DFT results

Nowotny–Juza lithium zinc phosphide | GW (G₀W₀@PBE) | calculated smallest valence-to-conduction band gap at the same k-point 2.379 eV
rock-salt tin monoarsenide, -1% uniaxial strain along [001] | SevenNet-0 (machine-learned potential) | mean atomic volume 24.5 Å³ per atom
famatinite-type Cu3SbSe4 | r2SCAN+rVV10 | crystal density 5.85 g/cm^3 | ΔE vs. competing phases -5 meV atom⁻¹ | atomization energy per atom 3.47 eV atom⁻¹ | DOS at EF 0.23 per eV per atom [lab value: density = 6 g/cm³ (298 K, pycnometric)]
cubic Cu2O (dicopper oxide) (Pn-3m, no. 224) | PBE+D3(BJ) | lowest q = 0 optical phonon frequency ν_opt (minus sign if imaginary) 64.05 cm-1